Simulation summary

Sr4MnN4 [P-1] by DFT (r2SCAN) (remark: With all its spins parallel, the crystal lies 42 meV per spin above this order in r2SCAN, which is far more than in the model. So its spins don't follow the model, and none of these values can be relied on) => mean-field critical temperature 40 K, Curie–Weiss θ 12 K, spin-wave bandwidth 22 meV
CoNa2F4 [Pbam] by r2SCAN+U => mean-field critical temperature 7.0 K, Curie–Weiss θ 5.7 K, spin-wave bandwidth 2.3 meV, min. magnon speed 0.03 km/s
ZnFeZr6 [C2/m] by DFT (r2SCAN) => mean-field critical temperature 69 K, Curie–Weiss θ -33 K, spin-wave bandwidth 49 meV, max. magnon speed 23 km/s
Ni3VTe4 [P-43m] by DFT (r2SCAN) => mean-field critical temperature 314 K, Curie–Weiss θ 314 K, spin-wave bandwidth 113 meV